Bi1 O5 Ru2 (P21/m)
functional: r2SCAN+rVV10
unit cell volume: 187.2 Å³
number of formula units Z: 2

Fe1 La6 Ru1 (P21/m)
functional: r2SCAN
unit cell volume (Z = 2): 493.1 Å³
volume per atom: 30.82 Å³

Cd1 Mg1 Pb2 Se6 Sn2 (C2)
functional: PET-OMat-S (machine-learned potential)
unit cell volume: 645.5 Å³
number of formula units Z: 2
volume per atom: 26.90 Å³

Al4PSb2As (I-4)
functional: PBEsol
unit cell volume: 402.7 Å³
number of formula units Z: 2
volume per atom: 25.17 Å³

CrB-type TaB
functional: TM
unit cell volume: 89.27 Å³
number of atoms in the cell: 8

Mo2 O5 (Cmmm)
functional: PBEsol
unit cell volume (14 atoms): 181.0 Å³
volume per atom: 12.93 Å³

B4 Hf3 In1 (P-6m2)
functional: r2SCAN
unit cell volume: 103.0 Å³
number of formula units Z: 1
volume per atom: 12.88 Å³

cubic SrF2 (Fm-3m)
functional: PBEsol
unit cell volume (Z = 4): 191.9 Å³